Ra3Bi2FeO9 (space group P-3m1) was studied in r2SCAN+U, where its volume equals 15.4 Å^3/atom. CsInW2O8 (space group P-3m1) (-1% biaxial strain in the (10-10) plane) was studied in PBEsol, where its volume equals 20.0 Å^3/atom. BaSrZrO4 (space group I4mm) was studied in r2SCAN, where its volume equals 16.2 Å^3/atom. Within HSE12s+SOC, Ti2Ru3PtAl2 (space group P4/mmm) is found to have a volume of 13.8 Å^3/atom. Within SOGGA, Nb2WCN2 (space group Amm2) is found to have a volume of 10.5 Å^3/atom. Ti3Si (space group Pm-3n) was studied in HSE06, where its volume equals 15.4 Å^3/atom. Within PBEsol, PbHgTe2 (space group C2/m) (C2/m order) is found to have a volume of 30.1 Å^3/atom. Rb8Br5Cl3 (space group R-3m) was studied in r2SCAN+rVV10, where its volume equals 38.2 Å^3/atom. Within PBEsol, SrCaAu2P2 (space group Imm2) is found to have a volume of 21.4 Å^3/atom. NdCuGe (space group P63/mmc) was studied in r2SCAN, where its volume equals 20.8 Å^3/atom. RbReO4 (space group Pnma) was studied in r2SCAN+rVV10, where its volume equals 17.4 Å^3/atom. InIrSe3 (space group C2/m) was studied in r2SCAN+rVV10, where its volume equals 23.8 Å^3/atom. Sr2LaAu6 (space group P6/mmm) was studied in r2SCAN, where its volume equals 25.0 Å^3/atom. HfVW2 (space group F-43m) was studied in rSCAN, where its volume equals 16.3 Å^3/atom. Th3IrH4O4 (space group Amm2) was studied in r2SCAN+rVV10, where its volume equals 11.9 Å^3/atom. Within r2SCAN+rVV10, TmInSnBr6 (space group P312) is found to have a volume of 35.7 Å^3/atom.